Q: What does DFT-r2SCAN give for CoSbS3 (No. 62) (300 K)?
A: The κ_lat (a axis) is 1.6 W m-1 K-1, the b-direction phonon thermal conductivity kph is 8.1 W m-1 K-1 and the lattice thermal conductivity κl in the c direction is 1.4 W m-1 K-1.

Q: What does DFT-r2SCAN give for strontium magnesium molybdate double perovskite (No. 14) (300 K)?
A: The κph is 2.6 W m-1 K-1, the kL (no isotope scattering) is 2.6 W m-1 K-1, the lattice thermal conductivity at a grain size of 100 nm is 2.3 W m-1 K-1, the phonon thermal diffusivity is 0.98 mm²/s, the ρc_v is 2.65 MJ/(m³ K) and the heat-capacity-weighted relative anharmonic linewidth (% of phonon frequency) is 3.2.

Task: estimate the r²SCAN+rVV10 result for Ba6P3O (Cmc21) (at 300 K) (remark: metallic, and in good metals electrons carry most of the heat; the lattice part leaves out scattering by electrons, so may be too high).
Answer: κ_lat (a axis) 1.0 W m-1 K-1, b-direction phonon thermal conductivity kph 0.91 W m-1 K-1 and lattice thermal conductivity κl in the c direction 1.5 W m-1 K-1

Q: What does DFT-r2SCAN give for SrAgAs (P63/mmc) (at 300 K)?
A: The κph is 2.5 W m-1 K-1, the kL (no isotope scattering) is 2.5 W m-1 K-1, the lattice thermal conductivity at a grain size of 100 nm is 1.9 W m-1 K-1, the phonon thermal diffusivity is 1.5 mm²/s, the ρc_v is 1.62 MJ/(m³ K) and the heat-capacity-weighted relative anharmonic linewidth (% of phonon frequency) is 2.1.